First-principles data

crystal, space group, case, functional, remark, result
GaGeO3, P-31m, under uniaxial strain of -3.6% in the [11-20] direction, LDA, -, total energy per atom referenced to zero strain 11.32 meV/atom; σ_uniaxial (tensile > 0) -8.148 GPa
RhPtGe, F-43m, -, PBEsol+DMFT, -, maximum dynamically screened moment of a d shell in the paramagnetic state 0.049 μ_B; maximum equal-time d-shell moment 1.175 μ_B
CaNi4Sn2(101), I4/mcm, film 13.6 angstroms in thickness, CHGNet 0.3.0 (machine-learned potential), -, surface energy 0.91 J m-2
CuScF4, P-43m, at 4 GPa, PBEsol, -, calculated electronic band gap 1.22 eV
CaCuP2O7, P21/c, -, r²SCAN+U, -, distance to the convex hull 0.0 meV/atom; D_calc 3.56 g cm⁻³
SnTe2, Pa-3, "+3% biaxial strain in the (111) plane, other dimensions held", r²SCAN+SOC, doubtful, "near-Fermi-level density of states (DOS, window half-width ≈ 0.4 eV) 0.434 states/eV per atom"
rhombohedral LaAlO3, R-3c, missing Al atom paired with H at an interstitial site, PBE0, the host may rearrange around v_Al–H_i(0); the host may rearrange around v_Al(-1); a level of v_Al–H_i may be missing, E_b (isolated defects minus complex) for V_Al′ + H_i• → (V_Al–H_i)× 2.11 eV
L10 NiPd, P4/mmm, -, PBEsol, -, net magnetization 0.54 Bohr magnetons per atom
G-phase MnAl12, -, -, PBEsol+SOC, -, "near-Fermi-level density of states (DOS, window half-width ≈ 0.4 eV) 0.297 states/eV per atom"
C10H19N2O5P, P-1, -, r²SCAN+rVV10, -, conduction-band effective mass at 17° from [10−1] 30 mₑ; m_e* (17° from a*) 38 mₑ
HoIr2, Fd-3m, -, r2SCAN, -, intrinsic resistivity at 300 K 77.0 μΩ·cm
rhombohedral MoS2(0001)/hexagonal K3Bi(0001) interface, -, -, r²SCAN+rVV10 with HSE06 band edges, -, valence band offset (MoS2 relative to K3Bi) -0.95 eV